First-principles data

| formula | symmetry | system | functional | remark | result |
|---|---|---|---|---|---|
| Ba$_4$Nb$_2$O$_9$ | P6$_3$/m, no. 176 | Ba vacancy, defect at 4f (1/3, 2/3, 0.14), optimal synthesis conditions for its formation | r2SCAN with HSE06 band edges | further charges may be stable | formation energy at the VBM for charge state +2 0.93 eV; formation energy at the VBM for charge state +1 1.94 eV; formation energy at the VBM for charge state 0 2.83 eV; formation energy at the VBM for charge state -1 4.50 eV; formation energy at the VBM for charge state -2 5.83 eV |
| Tb$_2$FeSi$_2$ | C2/m, no. 12 | - | DFT-r2SCAN | - | stiffness coefficient c$_{44}$ 73.2 GPa; stiffness coefficient c$_{55}$ 53.4 GPa; stiffness coefficient c$_{66}$ 78.1 GPa; stiffness coefficient c$_{15}$ -12.7 GPa; stiffness coefficient c$_{25}$ -0.6 GPa; stiffness coefficient c$_{35}$ -2.0 GPa |